DFT results

DFT (PBE) gives CaMgO2 (Imma) a unit cell volume (32 atoms) of 383.7 Å³. DFT (PBEsol) predicts that Sn3SiC (Ima2) has a unit cell volume of 409.9 Å³ and a number of formula units Z of 4. MS2 predicts that GaAl2InPAs3 (Pm) has a unit cell volume of 188.1 Å³, a number of formula units Z of 1 and a volume per atom of 23.51 Å³. r²SCAN+rVV10 gives Pb3SrNb2O9 (P-3m1) a unit cell volume of 234.1 Å³ and a number of formula units Z of 1. DFT (r2SCAN) predicts that Ti5NbCu6 (Immm) has a unit cell volume (Z = 2) of 342.9 Å³. DFT (r2SCAN) predicts that Ga5As3Sb2 (Imm2) has a unit cell volume (20 atoms) of 501.3 Å³. DFT (PBEsol) gives Ga3As3Te4Se2 (P-1) a unit cell volume of 286.9 Å³ and a number of atoms in the cell of 12. DFT (PBEsol) predicts that HgGeSe2 (Pmn2_1) has a unit cell volume of 187.1 Å³, a number of formula units Z of 2 and a volume per atom of 23.39 Å³. DFT (PBEsol) predicts that LaZnSi (P63/mmc) has a unit cell volume of 130.4 Å³ and a number of atoms in the cell of 6. DFT (LDA) predicts that Ti2Ag2C (R-3m) has a unit cell volume (hexagonal axes) of 209.2 Å³, a number of atoms in the cell of 15 and a volume per atom of 13.95 Å³. MACE-MPA-0 (machine-learned potential) gives Pb3Hg2S5 (I4/mmm) a unit cell volume of 504.5 Å³ and a number of atoms in the cell of 20. DFT (PBEsol) gives Co8SiN (P-42m) a unit cell volume of 112.8 Å³, a number of atoms in the cell of 10 and a volume per atom of 11.28 Å³. r²SCAN+U predicts that Mg8Ni15PdO24 (Cmm2) has a unit cell volume (96 atoms) of 891.8 Å³ and a volume per atom of 9.290 Å³. r²SCAN+U+rVV10 predicts that RbMo3Cl7 (C2/c) has a unit cell volume of 2343 Å³, a number of atoms in the cell of 88 and a volume per atom of 26.63 Å³. r²SCAN+rVV10 gives nickel(II) pyrophosphate (P-31m) a unit cell volume of 127.1 Å³ and a number of atoms in the cell of 11. r²SCAN+rVV10 predicts that gamma′-tetrairon nitride (Pm-3m) has a unit cell volume of 54.05 Å³ and a number of formula units Z of 1.